Simulation summary

Formula	Symmetry	Method	Remark	Result
hexagonal TbPtSn	P-62m	r2SCAN	-	volume of the unit cell (Z = 3) 195.2 Å³
orthorhombic Cd3S2Se	Cmc21	Stillinger-Weber (force field)	-	volume of the unit cell 618.0 Å³; number of formula units Z 4
hexagonal Sc2Fe3Cu	P63/mmc	PBEsol	-	unit-cell volume 163.7 Å³; number of atoms in the cell 12
triclinic Sr4Zr3TiO12	P-1	r²SCAN+rVV10	-	unit cell volume 265.8 Å³; number of formula units Z 1
MgGeAsP	I212121	r²SCAN+rVV10	-	conventional cell volume 369.6 Å³; number of atoms in the cell 16
tetragonal Ag4SnBi	P4/mmm	AM05	-	volume of the conventional unit cell 120.4 Å³; number of atoms in the cell 6
monoclinic Tm3O4F	C2/c	r2SCAN	-	conventional cell volume 1713 Å³; number of formula units Z 16; volume per atom 13.38 Å³
La8Fe4Ti4SiAs3N12	P4mm	r2SCAN	-	unit cell volume (Z = 1) 512.3 Å³; volume per atom 16.01 Å³
tetragonal IrPd3	I4/mmm	PET-MAD-S 1.6 (machine-learned potential)	-	volume of the unit cell 116.9 Å³; number of atoms in the cell 8
trigonal RbAu3Te2	P-3m1	PBEsol+D3(BJ)	doubtful: it relaxed to a cell whose proportions differ from the given one's by over 8%	cell volume V 168.4 Å³; number of formula units Z 1; volume per atom 28.07 Å³
sulvanite-type copper tantalum selenide	-	HSE06	-	unit-cell volume 190.0 Å³; number of atoms in the cell 8
orthorhombic Ga2In2As3Sb	Fmm2	r2SCAN	-	conventional cell volume 865.3 Å³; number of formula units Z 4
monoclinic Ti2Ag3	C2/m	PBEsol	-	cell volume V 165.3 Å³; number of atoms in the cell 10
hexagonal NiMoN2	P63/mmc	r2SCAN	-	unit cell volume (8 atoms) 75.36 Å³
trigonal FeSc2TaS6	P3m1	r²SCAN+rVV10	-	unit cell volume 810.0 Å³; number of atoms in the cell 40; volume per atom 20.25 Å³
Sc2AgCd	Pmma	PET-OMat-S (machine-learned potential)	-	unit cell volume (8 atoms) 170.3 Å³
SbF4	C2	r²SCAN+D4	-	cell volume (Z = 4) 322.4 Å³; volume per atom 16.12 Å³
orthorhombic Y3VO6	Cmc21	r²SCAN+U	-	unit cell volume 536.0 Å³; number of formula units Z 4
rhombohedral In2LuAlS6	R3	PBEsol	-	unit cell volume (hexagonal axes) 627.9 Å³; number of atoms in the cell 30
SrCaTi2O6	I-42m	SevenNet-l3i5 (machine-learned potential)	-	volume of the unit cell 237.4 Å³; number of formula units Z 2
GaAlNSb	Pmm2	rev-vdW-DF2	-	cell volume V (Z = 1) 74.72 Å³
trigonal YZr2N	P-3m1	r2SCAN	-	unit-cell volume (Z = 2) 158.1 Å³
tetragonal ordered Zr0.5Hf0.5O2	P-4m2	WC	-	cell volume 66.05 Å³; number of atoms in the cell 6; volume per atom 11.01 Å³
Heusler LuCu2In	-	PET-OMAD-S (machine-learned potential)	-	unit cell volume (16 atoms) 271.2 Å³; volume per atom 16.95 Å³
trigonal AlBCS	P3m1	LDA	-	unit-cell volume 46.00 Å³; number of formula units Z 1
AgAsO3	C2/c	PET-OMAD-S (machine-learned potential)	-	cell volume 577.8 Å³; number of atoms in the cell 40; volume per atom 14.45 Å³
cubic perovskite strontium metasilicate	-	rSCAN	-	volume of the conventional unit cell (5 atoms) 49.18 Å³; volume per atom 9.836 Å³
orthorhombic Cr2Ga3Si	Cmcm	r2SCAN	-	unit cell volume (24 atoms) 374.6 Å³
MgNiTh2N4	Pmm2	r²SCAN+SOC	-	cell volume V (Z = 1) 120.1 Å³; volume per atom 15.01 Å³
cubic Ag4OS	P-43m	PBEsol	-	cell volume 125.0 Å³; number of formula units Z 1; volume per atom 20.83 Å³
TiV3O	P4/nmm	r2SCAN	-	unit-cell volume (Z = 4) 238.0 Å³
orthorhombic TiOHCl	Pmm2	LDA	doubtful	unit-cell volume (4 atoms) 44.54 Å³